{"compound": "3R-NbSe2", "space_group": "R3m, rhombohedral", "system": "without spin polarization", "method": "r²SCAN+rVV10", "density [g/cc]": 6.23, "cohesive energy of the solid [eV atom⁻¹]": 5.03, "total DOS at the Fermi energy [per eV per atom]": 0.917, "experimental value": "NbSe2 (2H, P63/mmc): density 6.3 g/cm³"}
{"compound": "tetragonal Ag5PbF8", "space_group": "I-4, tetragonal", "method": "r2SCAN", "density [g/cc]": 7.65, "decomposition energy ΔEd (compound minus competing phases) [meV atom⁻¹]": 22, "cohesive energy of the solid [eV atom⁻¹]": 3.19, "total DOS at the Fermi energy [per eV per atom]": 0.38}